Simulation summary

formula  space group  functional  result
B4PN3  P-43m  DFT-PBE  conventional cell volume 59.16 Å³; number of atoms in the cell 8; volume per atom 7.394 Å³
WIrNi2  I4/mmm  PET-OMat-S (machine-learned potential)  unit cell volume 104.1 Å³; number of atoms in the cell 8
CsHTe  P2_1/m  DFT-PBEsol  conventional cell volume (Z = 2) 223.2 Å³
MgI2O8  P2  DFT (r2SCAN)  volume of the unit cell (Z = 1) 135.1 Å³
ScGeNbO6  C2/c  DFT (r2SCAN)  volume of the unit cell (Z = 4) 419.0 Å³
MgGa2Se4  R-3m  vdW-DF3-opt2  unit cell volume (hexagonal axes) 511.0 Å³; number of atoms in the cell 21
LiTbGa6  Fm-3m  DFT (r2SCAN)  volume of the conventional unit cell (32 atoms) 584.3 Å³
YPdP  P-6m2  DFT (r2SCAN)  volume of the unit cell (3 atoms) 56.72 Å³
Sc8Al3InSe4  R-3m  SevenNet-l3i5 (machine-learned potential)  unit cell volume (hexagonal axes, 48 atoms) 1037 Å³
Ba4CaO5  I4/m  SevenNet-l3i5 (machine-learned potential)  volume of the unit cell 410.5 Å³; number of formula units Z 2; volume per atom 20.52 Å³
LiNbS3  Amm2  DFT-PBEsol  volume of the unit cell (10 atoms) 227.1 Å³
BaPdGe3  I4mm  HISS  unit cell volume 214.8 Å³; number of atoms in the cell 10